| Formula | Symmetry | Method | Result |
|---|---|---|---|
| NbCo4Ni | F-43m | r²SCAN | unscreened Drude plasma energy 3.57 eV; energy of the lowest plasmon mode 9.58 eV; solar absorptance of an opaque sample 37 %; VLT (10 nm film) 16 %; interband ε2 averaged over 800–2500 nm 59 |
| Sr₃Ni₄Ga₂ | C2/m | r²SCAN | unscreened Drude plasma energy 3.48 eV; minimum Drude plasma frequency over polarization directions 1.71 eV; energy of the lowest plasmon mode 11.43 eV; Q_LSP (−ε′/ε″) at 633 nm 0.29; solar absorptance of an opaque sample 41 %; VLT (10 nm film) 36 % |